PuCCl (space group C2/m, #12) | r2SCAN+rVV10 | states at the Fermi level 0.18 per eV per atom
Ir₃Zr₂Si₄ (space group Cmce, #64) | DFT-r2SCAN | states at the Fermi level 0.28 per eV per atom
ZnAu₂Ag (space group Imm2, #44) | DFT-r2SCAN | states at the Fermi level 0.28 per eV per atom
BaMg2IrGe (space group P4/mmm) | DFT-r2SCAN | states at the Fermi level 0.42 per eV per atom
SnPd₁₂Mn₃ (space group P4/mmm, #123) | DFT-r2SCAN | states at the Fermi level 0.76 per eV per atom
Al₄Ga₂Ba₃ (space group P6̄m2, #187) | DFT-r2SCAN | states at the Fermi level 0.47 per eV per atom
Cu₂LaCa (space group P2₁/m, #11) | DFT-r2SCAN | states at the Fermi level 0.63 per eV per atom
YRh2Si2 (space group I4/mmm) | DFT-r2SCAN | states at the Fermi level 0.45 per eV per atom
SnRhFeTi (space group F4̄3m, #216) | DFT-r2SCAN | states at the Fermi level 0.34 per eV per atom
Ag₅CuLa₆ (space group Cmmm, #65) | DFT-r2SCAN | states at the Fermi level 0.79 per eV per atom
BiRhMg (space group F4̄3m, #216) | DFT-r2SCAN | states at the Fermi level 0.59 per eV per atom
La₃PTe₂ (space group P3̄m1, #164) | r2SCAN+rVV10 | states at the Fermi level 0.46 per eV per atom